Computed values

ZnAu2I4 [I-42m] | r2SCAN+rVV10 | nearest-neighbour Zn–I distance 2.62 Å | nearest-neighbour Au–I distance 2.77 Å